Computed values

DFT-r2SCAN predicts that Zn4Au3PtSr2 (space group P-4m2) has an absorptive part of the interband relative permittivity at 0.5 eV of 87, an absorptive part of the interband relative permittivity at 0.75 eV of 50, an absorptive part of the interband relative permittivity at 1 eV of 34, an absorptive part of the interband relative permittivity at 1.25 eV of 25, an absorptive part of the interband relative permittivity at 1.5 eV of 19 and an absorptive part of the interband relative permittivity at 2 eV of 14.

v2-sregTM gives Sb2S2Se (space group R3m) an average electron effective mass of 0.38 m_e.

DFT-r2SCAN predicts that InMg2N (space group R-3m) has an elastic shear modulus of 35.2 GPa, an E of 89.9 GPa, a transverse contraction ratio of 0.28, a theoretical density of 4.34 g/cc, a bulk modulus of 64.2 GPa and an elastic anisotropy index Aᵁ of 3.0.

r²SCAN with HSE06 band edges predicts that zinc-site lithium (Li_Zn) in zincblende ZnS (in the growth that favours it most) (remark: further charges may be stable) has a defect formation energy at the valence band maximum (q = +1) of 1.32 eV, a defect formation energy at the valence band maximum (q = 0) of 1.27 eV and a defect formation energy at the valence band maximum (q = -1) of 1.54 eV.